Simulation summary

- amorphous Nb2O5-TiO2-HfO2-ZrO2 (27.1 mol% TiO2, 18.6 mol% HfO2 and 11.4 mol% ZrO2, balance Nb2O5): r²SCAN+rVV10 (remark: a learned potential made the glass) lattice vibrational entropy at 300 K 2.27 k_B per atom, energy of zero-point motion 71.8 meV atom⁻¹
- amorphous Si55C35H10 at 2.130 g/cm³: r²SCAN+rVV10 (remark: a learned potential made the glass) lattice vibrational entropy at 300 K 1.49 k_B per atom, energy of zero-point motion 103 meV atom⁻¹
- amorphous (PbO)0.493(SiO2)0.507: r²SCAN+rVV10 (remark: a learned potential made the glass) lattice vibrational entropy at 300 K 2.78 k_B per atom, energy of zero-point motion 77.5 meV atom⁻¹
- amorphous Ga2O3-ZnO (33.3 mol% Ga2O3, balance ZnO): r²SCAN+rVV10 (remark: a learned potential made the glass) lattice vibrational entropy at 300 K 2.56 k_B per atom, energy of zero-point motion 65.0 meV atom⁻¹
- amorphous Co60Hf19Nb16Si5: r2SCAN (remark: a learned potential made the glass) lattice vibrational entropy at 300 K 4.01 k_B per atom, energy of zero-point motion 32.3 meV atom⁻¹
- amorphous Si37Sr37Al26 oxide: r²SCAN+rVV10 (remark: a learned potential made the glass) lattice vibrational entropy at 300 K 2.21 k_B per atom, energy of zero-point motion 83.6 meV atom⁻¹
- amorphous Hf35Ti34Sc31 oxide: r²SCAN+rVV10 (remark: a learned potential made the glass) lattice vibrational entropy at 300 K 2.21 k_B per atom, energy of zero-point motion 70.9 meV atom⁻¹
- amorphous C0.58H0.42 (ρ = 1.477 g/cm³): r²SCAN+rVV10 (remark: a learned potential made the glass) lattice vibrational entropy at 300 K 0.820 k_B per atom, energy of zero-point motion 221 meV atom⁻¹
- amorphous Si0.93Zr0.07O0.58N0.95: r²SCAN+rVV10 (remark: a learned potential made the glass) lattice vibrational entropy at 300 K 1.38 k_B per atom, energy of zero-point motion 107 meV atom⁻¹
- amorphous Zn65Ge25Ga10 oxide: r²SCAN+rVV10 (remark: a learned potential made the glass) lattice vibrational entropy at 300 K 2.61 k_B per atom, energy of zero-point motion 65.7 meV atom⁻¹
- amorphous Zn0.67In0.33O1.165: r²SCAN+rVV10 (remark: a learned potential made the glass) lattice vibrational entropy at 300 K 2.83 k_B per atom, energy of zero-point motion 57.6 meV atom⁻¹
- amorphous Sn63In24Ga13 oxide: r²SCAN+rVV10 (remark: a learned potential made the glass) lattice vibrational entropy at 300 K 2.42 k_B per atom, energy of zero-point motion 67.4 meV atom⁻¹